formula & space group & theory & ρλ product along the least favorable axis [×10⁻¹⁶ Ω m²] \\
\hline
Zr2S3 & No. 12 & r2SCAN & 24.6 \\